Compound	Symmetry	Functional	Result
tetragonal Cu4GaVO8	I-4m2	PET-OMat-S (machine-learned potential)	volume of the conventional unit cell 325.1 Å³; number of atoms in the cell 28; volume per atom 11.61 Å³
trigonal K2IrF6	P-3m1	SevenNet-0 (machine-learned potential)	volume of the conventional unit cell 142.6 Å³; number of formula units Z 1
trigonal Al2TaC3	P-3m1	HSE06	volume of the conventional unit cell (Z = 1) 61.33 Å³
tetragonal AlN	P4_2/mnm	LDA	volume of the conventional unit cell (Z = 4) 85.56 Å³
cubic ZnPt	Pm-3m	MACE-MPA-0 (machine-learned potential)	volume of the conventional unit cell 29.11 Å³; number of atoms in the cell 2
monoclinic Co2Cu	C2/m	PBE	volume of the conventional unit cell 134.9 Å³; number of atoms in the cell 12
Ba3Sc4O9	R-3	r²SCAN	volume of the conventional unit cell (hexagonal axes, 48 atoms) 691.2 Å³; volume per atom 14.40 Å³
tetragonal LiNdS2	I4_1/amd	r²SCAN	volume of the conventional unit cell 362.6 Å³; number of atoms in the cell 16
Zn4Sn3SiP8	C2	PBEsol	volume of the conventional unit cell 683.9 Å³; number of atoms in the cell 32; volume per atom 21.37 Å³
alpha-NaFeO2-type SrHfN2	-	PBEsol	volume of the conventional unit cell (hexagonal axes) 167.6 Å³; number of formula units Z 3
cubic Cd3ZnS4	P-43m	LDA	volume of the conventional unit cell (8 atoms) 179.3 Å³
YLu3Sb2Se2	Cm	PBEsol	volume of the conventional unit cell (16 atoms) 393.1 Å³
orthorhombic Zr6Cr3IrPt2	Cmmm	r²SCAN	volume of the conventional unit cell (24 atoms) 426.8 Å³; volume per atom 17.79 Å³
orthorhombic CaTa2O6	Pmc2_1	r²SCAN	volume of the conventional unit cell (Z = 2) 232.4 Å³
cubic Ta3NbCo4Ge4	P-43m	r²SCAN+rVV10	volume of the conventional unit cell (12 atoms) 180.4 Å³; volume per atom 15.03 Å³
tetragonal LaNbSe4	P-4m2	PBEsol	volume of the conventional unit cell 150.0 Å³; number of atoms in the cell 6
hexagonal CaCuSi	P-62m	PBE	volume of the conventional unit cell (Z = 3) 168.0 Å³
Li2CrTiO4	Imma	r²SCAN+rVV10	volume of the conventional unit cell 280.3 Å³; number of atoms in the cell 32
cubic SrSnSe3	Pm-3m	LAK	volume of the conventional unit cell (Z = 1) 151.4 Å³
triclinic Na6(XeO6)(O2)	P-1	r²SCAN	volume of the conventional unit cell 191.5 Å³; number of atoms in the cell 15
MnPt9Cu2	P4/mmm	r²SCAN	volume of the conventional unit cell (Z = 1) 175.2 Å³
perovskite EuMnO3	-	PBEsol, at 300 K with vibrations, on the crystal relaxed again in that	volume of the conventional unit cell 223.0 Å³; number of formula units Z 4
orthorhombic Hf3TiCu2	Amm2	r²SCAN	volume of the conventional unit cell 212.0 Å³; number of formula units Z 2; volume per atom 17.67 Å³
monoclinic TlCd2InF8	P2/m	r²SCAN	volume of the conventional unit cell 193.4 Å³; number of formula units Z 1
MgSc2SnSi	Pmc21	PBEsol	volume of the conventional unit cell 203.7 Å³; number of atoms in the cell 10
trigonal TaNbInC	P-3m1	rev-vdW-DF2	volume of the conventional unit cell (8 atoms) 125.5 Å³; volume per atom 15.69 Å³
monoclinic HgZnSe2	Cm	PET-MAD-S 1.6 (machine-learned potential)	volume of the conventional unit cell 208.8 Å³; number of atoms in the cell 8; volume per atom 26.10 Å³
tetragonal SbNbO4	I4_1/a	r²SCAN+rVV10	volume of the conventional unit cell 300.5 Å³; number of formula units Z 4
tetragonal WSi	P4/nmm	r²SCAN	volume of the conventional unit cell (Z = 2) 55.96 Å³
Li3AlGa2O6	Cm	r²SCAN	volume of the conventional unit cell 251.7 Å³; number of formula units Z 2; volume per atom 10.49 Å³
cubic AgAu2Bi	F-43m	PBE	volume of the conventional unit cell (Z = 4) 337.2 Å³
tetragonal MgZn2As2	P4_2/nmc	r²SCAN	volume of the conventional unit cell (Z = 8) 851.6 Å³; volume per atom 21.29 Å³